{"compound": "PtBa4O6", "space_group": "R-3c, No. 167", "system": "at 600 K", "method": "r2SCAN", "100 × F_cubic/F_harmonic at classical thermal displacements": 25, "percentage contribution of four-phonon processes to the scattering of heat-carrying phonons": 10, "percentage of lattice thermal conductivity from wave-like tunnelling": 26}
{"compound": "CrP3O9", "space_group": "P21/c", "system": "at 300 K", "method": "r2SCAN+U", "100 × F_cubic/F_harmonic at classical thermal displacements": 13, "percentage contribution of four-phonon processes to the scattering of heat-carrying phonons": 34, "percentage of lattice thermal conductivity from wave-like tunnelling": 23}
{"compound": "FeCa3N3", "space_group": "P63/m, No. 176", "system": "at 600 K", "method": "r2SCAN", "100 × F_cubic/F_harmonic at classical thermal displacements": 26, "percentage contribution of four-phonon processes to the scattering of heat-carrying phonons": 10, "percentage of lattice thermal conductivity from wave-like tunnelling": 13}
{"compound": "Pd21Mn11", "space_group": "P4/mmm, No. 123", "system": "at 300 K", "method": "r2SCAN", "100 × F_cubic/F_harmonic at classical thermal displacements": 19, "percentage contribution of four-phonon processes to the scattering of heat-carrying phonons": 7}
{"compound": "K2GeSe3", "space_group": "P-1, No. 2", "system": "at 300 K", "method": "r2SCAN+rVV10", "100 × F_cubic/F_harmonic at classical thermal displacements": 22, "percentage contribution of four-phonon processes to the scattering of heat-carrying phonons": 14, "percentage of lattice thermal conductivity from wave-like tunnelling": 21}
{"compound": "pyrite-type CdSe2", "space_group": "Pa-3", "system": "at 300 K", "method": "r2SCAN+rVV10", "100 × F_cubic/F_harmonic at classical thermal displacements": 22, "percentage contribution of four-phonon processes to the scattering of heat-carrying phonons": 11, "percentage of lattice thermal conductivity from wave-like tunnelling": 13}
{"compound": "Ni2SrF8", "space_group": "C2, No. 5", "system": "at 600 K", "method": "r2SCAN+U", "100 × F_cubic/F_harmonic at classical thermal displacements": 25, "percentage contribution of four-phonon processes to the scattering of heat-carrying phonons": 19, "percentage of lattice thermal conductivity from wave-like tunnelling": 36}
{"compound": "MnBa3Sb2O9", "space_group": "P-3m1, No. 164", "system": "at 300 K", "method": "r2SCAN+U", "100 × F_cubic/F_harmonic at classical thermal displacements": 16, "percentage contribution of four-phonon processes to the scattering of heat-carrying phonons": 8, "percentage of lattice thermal conductivity from wave-like tunnelling": 9}
{"compound": "SnMgSb2", "space_group": "I-42d, No. 122", "system": "at 600 K", "method": "r2SCAN+rVV10", "100 × F_cubic/F_harmonic at classical thermal displacements": 28, "percentage contribution of four-phonon processes to the scattering of heat-carrying phonons": 30, "percentage of lattice thermal conductivity from wave-like tunnelling": 3}
{"compound": "AgPtRhO4", "space_group": "Imma", "system": "at 300 K", "method": "r2SCAN", "100 × F_cubic/F_harmonic at classical thermal displacements": 14, "percentage contribution of four-phonon processes to the scattering of heat-carrying phonons": 6, "percentage of lattice thermal conductivity from wave-like tunnelling": 4}
{"compound": "Li2C2", "space_group": "Immm", "system": "at 300 K", "method": "r2SCAN", "100 × F_cubic/F_harmonic at classical thermal displacements": 23}
{"compound": "RhTiAs", "space_group": "F-43m, No. 216", "system": "at 600 K", "method": "r2SCAN", "100 × F_cubic/F_harmonic at classical thermal displacements": 19, "percentage contribution of four-phonon processes to the scattering of heat-carrying phonons": 8, "percentage of lattice thermal conductivity from wave-like tunnelling": 1}
{"compound": "Cr2O3", "space_group": "R-3c, No. 167", "system": "at 300 K", "method": "r2SCAN+U", "100 × F_cubic/F_harmonic at classical thermal displacements": 13, "percentage contribution of four-phonon processes to the scattering of heat-carrying phonons": 2, "percentage of lattice thermal conductivity from wave-like tunnelling": 0.00}
{"compound": "CdBiSe2Br", "space_group": "Pnma, No. 62", "system": "at 300 K", "method": "r2SCAN+rVV10", "100 × F_cubic/F_harmonic at classical thermal displacements": 20, "percentage contribution of four-phonon processes to the scattering of heat-carrying phonons": 9, "percentage of lattice thermal conductivity from wave-like tunnelling": 25}
{"compound": "Ti4GeSi7", "space_group": "P-1, No. 2", "system": "at 300 K", "method": "r2SCAN", "100 × F_cubic/F_harmonic at classical thermal displacements": 14, "percentage contribution of four-phonon processes to the scattering of heat-carrying phonons": 5, "percentage of lattice thermal conductivity from wave-like tunnelling": 5}
{"compound": "Ta2Nd2O7Cl2", "space_group": "C2/m, No. 12", "system": "at 300 K", "method": "r2SCAN", "100 × F_cubic/F_harmonic at classical thermal displacements": 13, "percentage contribution of four-phonon processes to the scattering of heat-carrying phonons": 5, "percentage of lattice thermal conductivity from wave-like tunnelling": 5}
{"compound": "Ba2La3Si3O12F", "space_group": "P63/m", "system": "at 300 K", "method": "r2SCAN", "100 × F_cubic/F_harmonic at classical thermal displacements": 14, "percentage contribution of four-phonon processes to the scattering of heat-carrying phonons": 7, "percentage of lattice thermal conductivity from wave-like tunnelling": 16}
{"compound": "La3BO3S3", "space_group": "P-1, No. 2", "system": "at 300 K", "method": "r2SCAN", "100 × F_cubic/F_harmonic at classical thermal displacements": 14, "percentage contribution of four-phonon processes to the scattering of heat-carrying phonons": 10, "percentage of lattice thermal conductivity from wave-like tunnelling": 9}
{"compound": "YSb3O9", "space_group": "P21/m, No. 11", "system": "at 600 K", "method": "r2SCAN", "100 × F_cubic/F_harmonic at classical thermal displacements": 19, "percentage contribution of four-phonon processes to the scattering of heat-carrying phonons": 6, "percentage of lattice thermal conductivity from wave-like tunnelling": 11}
{"compound": "Mg3In2Se6", "space_group": "R3", "system": "at 600 K", "method": "r2SCAN+rVV10", "100 × F_cubic/F_harmonic at classical thermal displacements": 30, "percentage contribution of four-phonon processes to the scattering of heat-carrying phonons": 18, "percentage of lattice thermal conductivity from wave-like tunnelling": 8}
{"compound": "Mg2Ga2SeS4", "space_group": "P-3m1", "system": "at 600 K", "method": "r2SCAN+rVV10", "100 × F_cubic/F_harmonic at classical thermal displacements": 27, "percentage contribution of four-phonon processes to the scattering of heat-carrying phonons": 12, "percentage of lattice thermal conductivity from wave-like tunnelling": 6}
{"compound": "In3SnO6", "space_group": "R-3", "system": "at 600 K", "method": "r2SCAN", "100 × F_cubic/F_harmonic at classical thermal displacements": 28, "percentage contribution of four-phonon processes to the scattering of heat-carrying phonons": 11, "percentage of lattice thermal conductivity from wave-like tunnelling": 24}
{"compound": "Sn3In4O12", "space_group": "P1, No. 1", "system": "at 600 K", "method": "r2SCAN", "100 × F_cubic/F_harmonic at classical thermal displacements": 20, "percentage contribution of four-phonon processes to the scattering of heat-carrying phonons": 24, "percentage of lattice thermal conductivity from wave-like tunnelling": 42}
{"compound": "ZrCu2TeSeS", "space_group": "C2/m, No. 12", "system": "at 300 K", "method": "r2SCAN", "100 × F_cubic/F_harmonic at classical thermal displacements": 21, "percentage contribution of four-phonon processes to the scattering of heat-carrying phonons": 7, "percentage of lattice thermal conductivity from wave-like tunnelling": 4}